## zinc-blende ScP
r2SCANh results
net moment per formula unit: 0.00 μB

## Ba3FeO4 in P63/m
hybrid DFT (HSE06) results
net moment per formula unit: 4.0 μB

## Cl4 Li2 Mn1 in Cmmm
HISS results
remark: other calculations of this phase find no net moment
net moment per formula unit: 5.00 μB

## La1 Sr1 Te2 in P4/mmm
r2SCAN+rVV10 results
net moment per formula unit: 0.00 μB